Simulation summary

Crystal; Symmetry; Functional; Result
rock-salt SnSe; Fm-3m; DFT-PBE; "unit cell volume 222.8 Å³; number of formula units Z 4"
Zr4RhCu; I422; DFT-r2SCAN; "unit cell volume 231.7 Å³; number of atoms in the cell 12; volume per atom 19.31 Å³"
LiRbH2O2; Pm; MACE-MPA-0 (machine-learned potential); "unit cell volume 90.20 Å³; number of formula units Z 1"
TcY8Si7O28; Cm; r2SCAN0; unit cell volume (Z = 2) 1149 Å³
Zn2Ni4Ca; P42/mnm; DFT-PBE; unit cell volume (Z = 2) 201.7 Å³
Rh2NiTb2; Cmce; DFT-r2SCAN; "unit cell volume (20 atoms) 376.6 Å³; volume per atom 18.83 Å³"
Ti3NbSi4; Pmmm; DFT-PBE; "unit cell volume 120.2 Å³; number of formula units Z 1; volume per atom 15.03 Å³"
Tl3SbS3; R3m; r2SCAN+rVV10; "unit cell volume (hexagonal axes) 582.3 Å³; number of formula units Z 3"